compound  space group  method  remark  result
ferroelectric LiNbO3  R3c  MACE-MPA-0 (machine-learned potential)  -  unit cell volume (hexagonal axes) 335.4 Å³; number of atoms in the cell 30
WMoSe4  Pmmn  MACE-MPA-0+D3(BJ) (machine-learned potential)  -  unit cell volume 247.5 Å³; number of atoms in the cell 12
KVBr4Cl2  I-4m2  r2SCAN meta-GGA  -  cell volume V (Z = 2) 501.4 Å³
AgNCO  Cmcm  r²SCAN+rVV10  -  unit cell volume 228.7 Å³; number of atoms in the cell 16
SrIrFeGe2  F222  GGA-PBEsol  doubtful: it relaxed to a cell whose proportions differ from the given one's by over 8%  cell volume V 358.9 Å³; number of formula units Z 4
zinc phosphorus trisulfide (Zn2P2S6)  C2/m  HSE06+D3  -  conventional cell volume 378.8 Å³; number of atoms in the cell 20
thortveitite-type Mn2P2O7  C2/m  r²SCAN+D3  D3 may have made this false  volume of the unit cell (22 atoms) 249.5 Å³
BaYHf2N4  R-3m  r2SCAN meta-GGA  -  cell volume (hexagonal axes, 24 atoms) 342.0 Å³; volume per atom 14.25 Å³
vanadium monoxide (VO)  Cm  r²SCAN+U  -  volume of the conventional unit cell (Z = 26) 522.6 Å³
W2AlSi3  P4mm  r2SCAN meta-GGA  -  unit cell volume 82.86 Å³; number of formula units Z 1; volume per atom 13.81 Å³
ordered Sr0.5Ca2.5Sb2  C2/m  r²SCAN+rVV10  -  volume of the unit cell 689.0 Å³; number of atoms in the cell 20; volume per atom 34.45 Å³
NaAsF4  P21212  r2SCAN meta-GGA  -  volume of the conventional unit cell (12 atoms) 179.9 Å³